| crystal | symmetry | functional | result |
|---|---|---|---|
| LiYB₁₂ | Fm3̄m | DFT-r2SCAN | unit-cell volume 554.4 Å³; number of atoms in the cell 56 |
| Cs₃Zn₄Sb₅O₁₈ | P1̄ | r2SCAN+rVV10 | unit-cell volume 931.2 Å³; number of atoms in the cell 60; volume per atom 15.52 Å³ |
| Pt₃Si₄ | C2/m | DFT-r2SCAN | unit-cell volume (14 atoms) 223.7 Å³ |
| AsAt₃ | R3̄ | r2SCAN+D3(BJ) | unit-cell volume (hexagonal axes, Z = 6) 962.4 Å³ |
| Y₃Pd₂₀P₆ | Fm3̄m | DFT-r2SCAN | unit-cell volume (Z = 4) 1810 Å³ |
| Cs₂Mg₂Au₂Se₃S | Cm | DFT-r2SCAN | unit-cell volume (20 atoms) 591.0 Å³ |
| Ti4IrZn | P4/mmm | optB88-vdW | unit-cell volume (6 atoms) 94.76 Å³ |
| KHf2Ni2Bi2Sb | P3m1 | DFT-r2SCAN | unit-cell volume (8 atoms) 198.4 Å³ |
| ScAlP₂ | P3m1 | r2SCAN+rVV10 | unit-cell volume (Z = 20) 1564 Å³ |
| Ti₄Cu₃ | P6/mmm | EAM (force field) | unit-cell volume (Z = 1) 105.1 Å³; volume per atom 15.01 Å³ |
| GdMnGe | P4/nmm | DFT-r2SCAN | unit-cell volume 123.0 Å³; number of atoms in the cell 6 |
| tsumoite (BiTe) | - | r2SCAN+rVV10 | unit-cell volume (12 atoms) 419.2 Å³ |
| AuPt | Pmmn | DFT-HSE06 | unit-cell volume 65.25 Å³; number of formula units Z 2; volume per atom 16.31 Å³ |
| Ir₂GeSb | Pmc2₁ | DFT-r2SCAN | unit-cell volume 139.4 Å³; number of atoms in the cell 8; volume per atom 17.43 Å³ |
| B2 PtAl | - | WC | unit-cell volume (2 atoms) 28.86 Å³ |
| TiMo₂Al | P4₂/mmc | DFT-r2SCAN | unit-cell volume (8 atoms) 123.3 Å³; volume per atom 15.41 Å³ |